First-principles data

compound & space group & system & method & result \\
\hline
CuGeSiP3 & #8 & - & r²SCAN & compression modulus 98 GPa \\
La3AgIn & #63 & - & r²SCAN & magnetic moment 0.03 μ_B/atom \\
ordered Mg0.5Zn0.5Y & #225 & - & HISS & lowest zone-center optical phonon frequency (negative if imaginary) 106.0 1/cm \\
Fe2PdAl2B2 & Cmmm & -2.4% biaxial strain in the (001) plane & HISS & magnetic moment 0.58 μ_B/atom \\
SrRuRhGe2 & #119 & - & r²SCAN & unscreened plasma energy of the conduction electrons 3.73 eV; lowest unscreened intraband plasma energy over electric-field directions 3.22 eV; lowest plasmon energy 13.59 eV; fraction of incident sunlight absorbed by an opaque specimen 52 %; luminous transmittance of a 10 nm thick film 31 %; spectral extent of optical hyperbolicity 0.00 eV \\
AgAuSe & P21 & at 300 K & r2SCAN+rVV10 & median mean free path (MFP) of heat-conducting phonons 5.9 nm; median v_g (heat carriers) 1.1 km/s; median lifetime of heat-carrying phonons 5.4 ps \\
Mn6N & #12 & - & PBEsol+DMFT at 600 K with a fixed double counting & magnetic-ion PDOS normalized to the total DOS at the poorer DMFT gap edge (0 when the gap is absent or determined by a wide band) 0.00 %; site-averaged persistent magnetic moment μ_Mn in DMFT 3.43 μ_B \\
K2PdAs2 & #63 & temperature: 300, mass of: Pd, mass: 28.1 & Boltzmann equation in r2SCAN, with Pd's mass set to 28.1 & average lattice thermal conductivity at 300 K (BTE, r2SCAN) with the atomic mass of one element changed 0.94 W/(m·K); largest eigenvalue of κ_lat (r2SCAN, phonon BTE, T = 300 K, one element's mass altered) 1.30 W/(m·K); r2SCAN BTE phonon thermal conductivity κ_ph in the direction of poorest heat conduction at 300 K, with one element assigned a different mass 0.75 W/(m·K); κ_L,max/κ_L,min at 300 K (r²SCAN, BTE, mass of one element modified) 1.74; isotopically pure average lattice thermal conductivity at 300 K (r2SCAN, BTE, one element's mass changed) 0.95 W/(m·K); mean phonon Γ/ω at 300 K (r2SCAN BTE, atomic mass of one species altered) 4.41 % \\
YSc5Ni6 & Cmmm & - & r²SCAN & interband imaginary permittivity ε″ at 0.5 eV 13; interband imaginary permittivity ε″ at 0.75 eV 16; interband imaginary permittivity ε″ at 1 eV 17; interband imaginary permittivity ε″ at 1.25 eV 12; interband imaginary permittivity ε″ at 1.5 eV 8.2; interband imaginary permittivity ε″ at 2 eV 7.0 \\
MgPt2 & #63 & - & r²SCAN & formation enthalpy -0.67 eV per atom \\
Pt2PdAl & #69 & - & r²SCAN & interband imaginary permittivity ε″ at 3 eV 15; interband imaginary permittivity ε″ at 5 eV 5.8 \\
Ta4CrRu3 & #123 & - & r²SCAN & free-carrier plasma frequency 4.15 eV; root-mean-square Fermi velocity 3.72 ×10⁵ m/s; bulk resistivity × electron mean free path 12.3 ×10⁻¹⁶ Ω m²; ω_p,min 3.36 eV; maximum plasma energy ħω_p 4.49 eV; product of bulk resistivity and mean free path (ρ_0λ) along the optimal axis 10.4 ×10⁻¹⁶ Ω m² \\
LaSc5Ru4 & #123 & - & r²SCAN & σ_abs/V for a small spherical nanoparticle in water at λ = 400–700 nm 16 μm²/μm³; σ_abs/V for a small spherical nanoparticle in water at λ = 700–1350 nm 7.8 μm²/μm³ \\
Cs2TeO4 & #62 & - & r²SCAN & r2SCAN electronic dielectric constant 2.74 \\
PdGeSeS2 & #12 & missing S atom (V(S)), atomic position 4i: 0.13, 0, 0.96 & HSE & (2+/0) level relative to the valence band maximum 0.46 eV; (2+/0) level's depth below the conduction band minimum 1.58 eV; (0/-) level relative to the valence band maximum 1.39 eV; (0/-) level's depth below the conduction band minimum 0.65 eV; (-/2-) level relative to the valence band maximum 1.79 eV; (-/2-) level's depth below the conduction band minimum 0.25 eV \\
La2TiO5 & Pnma & - & r²SCAN & clamped-ion dielectric permittivity ε(∞) 4.24; ionic dielectric constant 30.1; index of refraction 2.06; refractive index anisotropy (Δn) 0.058; below-bandgap Fresnel reflectance 0.120; α_el 15.4 Å³ per formula unit \\